Simulation summary

Within PET-OMat-S (machine-learned potential), K3Na3BiSb (Cm, No. 8) is found to have a unit cell volume (32 atoms) of 1206 Å³ and a volume per atom of 37.68 Å³.
Ba4P2O (Cmce) was studied in HSE06, where its unit cell volume equals 887.3 Å³, its number of formula units Z equals 4 and its volume per atom equals 31.69 Å³.